First-principles data

Mn₄Al₃ (space group C2/m) was studied in r²SCAN, where its modulus of rigidity (G) equals 57 GPa and its E equals 136 GPa.

Mn(Ti) in MAX-phase Ti₂GaN (site fraction 1/16) was studied in HSE06, where its electronic DOS in a window of about ±0.4 eV centered on the Fermi energy equals 0.278 states/eV per atom, its DOS spin polarization near EF equals -8.11 %, its total magnetic moment per cell equals 4.218 μ_B and its maximum site-projected spin moment equals 3.916 μ_B.

Within PET-OMat-S (machine-learned potential), ReNi₅ (space group P-62m) is found to have a lowest zone-centre optic mode frequency (negative when imaginary) of 139.1 cm-1.

Within r2SCAN+U, NiSnF₄ (space group P-1) is found to have a Néel point of 27 K, a mean-field estimate of the ordering temperature of 46 K, a paramagnetic Curie temperature θp of -47 K, a magnon band width of 12 meV, a maximum magnon velocity of 4.8 km/s and a velocity of the slowest spin waves of 2.2 km/s.

CaPd2Zn4 (space group P42/mnm) was studied in r²SCAN, where its reflectivity (450 nm) equals 47 %, its reflectivity (550 nm) equals 62 %, its reflectivity (633 nm) equals 62 % and its reflectivity (650 nm) equals 61 %.

Within r²SCAN, ordered In₀.₅Ga₂.₅Sn₂ (space group P4/mmm) is found to have a N(EF) of 0.46 per eV per atom.

Within DD-r2SCANH, KNbO₃ (potassium metaniobate) (space group Amm2) (-0.8% (010) biaxial strain) is found to have a calculated Eg^dir of 5.092 eV.

FeCoAl2 (space group P4/mmm) was studied in PBEsol (remark: the magnetic order is undecided), where its net magnetic moment μ equals 0.11 Bohr magnetons per atom.

Hg₂NiTeO₆ (space group R-3) was studied in r2SCAN+U, where its energy above the convex hull equals 39 meV/atom, its ρ equals 9.54 g/cc and its SOC-corrected formation energy equals -0.900 eV/atom.

Within r2SCAN+rVV10 shifted to the HSE06 gap, KSbH₂Br₈ (space group P-1) is found to have a long-wavelength limit of the optical refractive index n∞ of 1.97, an optical dielectric constant of 3.90, a refractive index n (λ = 589 nm) of 2.28, a double refraction at long wavelengths of 0.116, a birefringence at a wavelength of 589 nm of 0.230 and a direct optical absorption onset E_onset at 1 μm⁻¹ of 1.99 eV.

C₁₂H₁₀Cl₂N₂Zn (space group P-1) was studied in r2SCAN+rVV10, where its K/G equals 1.91, its P-wave velocity VP equals 3.57 km/s, its shear wave velocity equals 1.99 km/s, its mean sound speed equals 2.21 km/s, its Debye temperature θD equals 298 K and its minimum lattice thermal conductivity equals 0.86 W/mK.

Nb₃Mo₄Cr (space group P4/mmm) was studied in r²SCAN, where its nearest-neighbour bond length d(Mo–Cr) equals 2.67 angstrom and its nearest-neighbour bond length d(Nb–Mo) equals 2.76 angstrom.

Within r²SCAN, Zr₆RhPt (space group I4/mmm) is found to have a zirconium 4d occupation number per atom of 3.1, a Zr 4d-band center vs. EF (occupied states) of -1.64 eV, a rhodium 4d occupation number per atom of 8.3, a Rh 4d-band center vs. EF (occupied states) of -2.80 eV, a platinum 5d occupation number per atom of 8.9 and a Pt 5d-band center vs. EF (occupied states) of -4.16 eV.

NaFeO₆Br (space group P312) was studied in PBEsol (remark: doubtful: two programs disagree under PBEsol), where its lowest zone-centre optic mode frequency (negative when imaginary) equals 89.34 cm-1.

Within r²SCAN, Sc₃S₄ (space group I4/mmm) is found to have a ρ of 3.17 g/cc, an E_hull (compound itself excluded from the hull) of 49 meV/atom, a cohesive energy of 5.57 eV/atom and an electronic DOS g(EF) of 0.26 per eV per atom.

Within r2SCAN+rVV10, Pr4As3 (space group I-43d) is found to have an ωp of 2.52 eV, a Fermi velocity vF (rms) of 2.58 ×10⁵ m/s and a product of electrical resistivity ρ and carrier mean free path λ of 21.0 ×10⁻¹⁶ Ω m².